DFT results

compound & symmetry & functional & result \\
\hline
MnSr5S6 & C2/m & r2SCAN+rVV10 & unit-cell volume (Z = 2) 612.5 Å³ \\
SnPSe & Pnna & rev-vdW-DF2 & unit-cell volume 656.9 Å³; number of atoms in the cell 24; volume per atom 27.37 Å³ \\
Si2CGe & Cm & PBEsol & unit-cell volume (Z = 6) 357.9 Å³ \\
Rh2HoGe2 & I4/mmm & r2SCAN & unit-cell volume (Z = 2) 172.2 Å³ \\
WTaLiO6 & Cmm2 & r2SCAN & unit-cell volume 415.1 Å³; number of atoms in the cell 36 \\
Cu2PbGeS4 & P3_121 & r2SCAN+rVV10 & unit-cell volume 488.2 Å³; number of atoms in the cell 24 \\
AlBr3 & P2_1/c & r2SCAN0 & unit-cell volume (Z = 4) 567.4 Å³ \\
Mn3O4 & I41/amd & r2SCAN & unit-cell volume (Z = 4) 306.6 Å³ \\
MnTe & Fm-3m & PBEsol & unit-cell volume (Z = 4) 187.8 Å³ \\
Li2SrO2 & I4_1/amd & LDA+U & unit-cell volume 256.6 Å³; number of atoms in the cell 20; volume per atom 12.83 Å³ \\
Ni7Be4Zn2Si & P4/mmm & r2SCAN & unit-cell volume (Z = 1) 137.6 Å³; volume per atom 9.830 Å³ \\
Sn2TaS4Se2 & C2/m & rev-vdW-DF2 & unit-cell volume (18 atoms) 421.4 Å³; volume per atom 23.41 Å³ \\
ordered Sc0.8In0.2N & I4/m & r2SCAN & unit-cell volume 232.6 Å³; number of atoms in the cell 20 \\
anatase TiO2 & - & PBE & unit-cell volume 140.4 Å³; number of atoms in the cell 12 \\
cubic AlLaO3 & - & PET-MAD-S 1.6 (machine-learned potential) & unit-cell volume 53.86 Å³; number of formula units Z 1 \\
Ni5Sc & F-43m & r2SCAN & unit-cell volume 288.9 Å³; number of formula units Z 4 \\